Computed values

crystal; symmetry; method; speed of sound (shear waves, polycrystal) [km s⁻¹]; Debye temperature (elastic) [K]
GaAl2PAs2; I-4m2, no. 119; PBEsol; 3.339; 394.5
ordered YAgSe1.5S0.5; Cm, no. 8; PET-OMAD-S (machine-learned potential); 1.827; 210.8